Computed values

Calculations on valence-band holes in Ca2HfTiO6 (P2_1/c) with HSE06 + SOC yield a Seebeck coefficient S at T = 900 K and doping concentration 1e+18 cm⁻³ of 865 uV/K, a Seebeck coefficient S at T = 900 K and doping concentration 1e+19 cm⁻³ of 667 uV/K, a Seebeck coefficient S at T = 900 K and doping concentration 1e+20 cm⁻³ of 470 uV/K and a Seebeck coefficient S at T = 900 K and doping concentration 1e+21 cm⁻³ of 282 uV/K.
Calculations on TiNi4Ga3 (P4/mmm) with DFT-r2SCAN yield an imaginary dielectric function ε_2 (interband only) at 0.5 eV of 42, an imaginary dielectric function ε_2 (interband only) at 0.75 eV of 30, an imaginary dielectric function ε_2 (interband only) at 1 eV of 19, an imaginary dielectric function ε_2 (interband only) at 1.25 eV of 19, an imaginary dielectric function ε_2 (interband only) at 1.5 eV of 14 and an imaginary dielectric function ε_2 (interband only) at 2 eV of 19.
With r2SCAN+U, we obtain for Sr2FeTiO6 (Fm-3m) a free-carrier plasma frequency of 2.70 eV, a √⟨v_F²⟩ of 5.02 ×10⁵ m/s and a ρ·λ of 34.4 ×10⁻¹⁶ Ω m².
Calculations on Zr5Ni2Ir (I4/mcm) with DFT-r2SCAN yield a CIELAB lightness of 79, a colour parameter a* of 2, a b* of 3 and a chroma C* of 3.
Calculations on ZrPtAl (Pnma) with DFT-r2SCAN yield a free-carrier plasma energy without interband screening of 3.56 eV, a minimum unscreened ħω_p over polarizations of 2.75 eV, a lowest plasmon excitation energy of 16.54 eV, a localised surface plasmon Q factor (−ε_1/ε_2) for 633 nm light of 0.02, a solar-weighted absorptance of an optically thick sample of 43 % and a luminous transmittance T_lum for a 10 nm thin film of 29 %.
Calculations on the (101) surface of BiGaO3 (Pcca) with DFT-r2SCAN yield a surface energy per unit area of 0.7 J/m2.
Calculations on PdPtAgSb (F-43m) with DFT-r2SCAN yield a shear elastic modulus of 23.1 GPa, a Young's modulus of 65.8 GPa, a Poisson's ratio ν of 0.43, a crystal density of 12.8 g cm⁻³, an incompressibility K of 147 GPa and a universal elastic anisotropy (A_U) of 5.1.
With r2SCAN+D3(BJ), we obtain for the (1 0 0) facet of BeAg2SnS4 (I-4) (11.3 Å film) a surface electron affinity χ of 3.8 eV.
Calculations on CaPt4In6 (I-42m) with DFT-r2SCAN (remark: metallic, and in good metals electrons carry most of the heat) yield a Pugh's ratio B/G of 2.33, a longitudinal wave speed c_L of 4.00 km s⁻¹, a transverse elastic wave velocity v_t of 2.09 km s⁻¹, a Debye sound velocity v_D of 2.34 km s⁻¹, a Debye temperature of 248 K and a glass limit of κ_lat of 0.58 W m⁻¹ K⁻¹.
Calculations on Mg4NiIn (Immm) with DFT-r2SCAN yield a resistivity × MFP, worst axis of 24.9 ×10⁻¹⁶ Ω m².
Calculations on CaW(PO4)2 (C2/m) with r2SCAN+U yield a formation energy relative to the convex hull of 5 meV per atom and a crystal density of 4.54 g cm⁻³.
Calculations on CoPt2 (P63mc) with DFT-PBEsol yield a crystal density of 18.00 g cm⁻³ and a Fermi-level density of states of 0.98 per eV per atom.
With DFT-r2SCAN, we obtain for Sr3NiGa3 (C2/m) an enthalpy of formation of -0.4 eV atom⁻¹.
Calculations on Mg3ZrRh3 (Cmmm) with DFT-r2SCAN yield a free-carrier plasma frequency of 3.62 eV, a √⟨v_F²⟩ of 5.23 ×10⁵ m/s, a ρ·λ of 20.6 ×10⁻¹⁶ Ω m², a smallest principal plasma frequency of 3.40 eV, a maximum plasma frequency of 3.80 eV and a best-axis ρλ of 18.0 ×10⁻¹⁶ Ω m².
Calculations on KAgHfF6 (P312) with EV93 yield an average ε_∞ of 2.054, an isotropically averaged refractive index n(λ → ∞) of 1.433 and a birefringence n_∥ − n_⊥ relative to the optic axis of -0.064.
Calculations on a Li-for-Sr substitution (Li_Sr) in SrZr4(AsO4)6 (R-3) (in the growth that favours it most) with r2SCAN with HSE06 band edges yield a formation energy at the VBM for charge state +2 of 0.04 eV, a formation energy at the VBM for charge state 0 of 1.88 eV and a formation energy at the VBM for charge state -1 of 3.41 eV.
With r2SCAN+rVV10 and r2SCAN, we obtain for W2MoTe2Se4 (P3m1) a ν of the strongest IR band of 242 cm^-1, an infrared intensity I_IR of the strongest IR-active phonon of 333 km/mol, a total integrated IR intensity of 355 km/mol and a highest polar LO phonon frequency of 303 cm^-1.
Calculations on Sc4Co2RuSn (R-3m) with r2SCAN + SOC yield a m_L(Co) with spins along the c direction of 0.054 μB and a Co orbital moment for magnetization along the a axis of 0.054 μB.
Calculations on ZrNbAs (I4/mmm) (-1.6% biaxial strain in the (001) plane) with HISS yield a lowest zone-centre optic mode frequency (negative when imaginary) of 121.0 cm^-1.
Calculations on CdIn4As4S (R3m) with HSE06 + SOC yield an intrinsic σ/τ along the a axis at 300 K of 0.00057 ×10¹⁸ per Ω m s, an intrinsic σ/τ along the a axis at 600 K of 0.061 ×10¹⁸ per Ω m s, an intrinsic σ/τ along the a axis at 900 K of 0.35 ×10¹⁸ per Ω m s, an undoped electrical conductivity over relaxation time along the c axis at 300 K of 0.00035 ×10¹⁸ per Ω m s, an undoped electrical conductivity over relaxation time along the c axis at 600 K of 0.041 ×10¹⁸ per Ω m s and an undoped electrical conductivity over relaxation time along the c axis at 900 K of 0.25 ×10¹⁸ per Ω m s.
With DFT-r2SCAN, we obtain for Nb2MoSb (Ama2) a Nb 4d PDOS at E_F (states/eV/Nb atom) of 0.55, a Mo 4d PDOS at E_F (states/eV/Mo atom) of 0.67, a Sb 5s PDOS at E_F (states/eV/Sb atom) of 0.009 and a Sb 5p PDOS at E_F (states/eV/Sb atom) of 0.083.
Calculations on the (010) surface of SrCaO4 (C2/m) (4.7 Å film) with r2SCAN+D4 yield a surface energy per unit area of 0.7 J/m2.
Calculations on YZrRhIr (P4mm) with DFT-r2SCAN yield an imaginary dielectric function ε_2 (interband only) at 3 eV of 11 and an imaginary dielectric function ε_2 (interband only) at 5 eV of 12.
With DFT-HSE06, we obtain for a Mg vacancy (V_Mg) in spinel MgSc2Se4 (Fd-3m) a trap level E_t − E_v (2+/2-) of 0.50 eV and a trap depth E_c − E_t (2+/2-) of 1.53 eV.